Simulation summary

| crystal | symmetry | system | experiment | functional | remark | net moment [μB per atom] |
|---|---|---|---|---|---|---|
| PdAgBi | No. 194 | - | - | r2SCAN+rVV10 | - | 0.00 |
| ordered Hg0.25Zn0.75Se | No. 31 | - | - | HSE06 hybrid DFT | - | 0.00 |
| Ca7BeNb8F48 | P1 | - | - | r2SCAN meta-GGA | the magnetic order is undecided | 0.12 |
| InZr6N4 | Cmcm | - | - | DFT-LDA | - | 0.00 |
| (NH4)2MoCl6 | No. 12 | - | - | r2SCAN+U+rVV10 | - | 0.00 |
| MnP2O6 | No. 15 | - | - | r2SCAN+U | - | 0.00 |
| BaSrEuBiO6 | P-1 | - | - | r2SCAN meta-GGA | - | 0.60 |
| NbFe3 | No. 221 | - | - | r2SCAN+SOC | - | 1.20 |
| thulium iron garnet (Tm3Fe5O12) | - | - | saturation moment per atom = 0.06 μB (garnet) | r2SCAN+U+rVV10 | 4f moments left out | 0.25 |
| Sr2CrNbO6 | C2/m | at 2 GPa | - | r2SCAN meta-GGA | not the ground state | 0.30 |
| NbV2O7 | No. 205 | - | - | r2SCAN+U | - | 0.10 |
| Fe2Co3Ga | No. 164 | - | - | r2SCAN meta-GGA | - | 1.67 |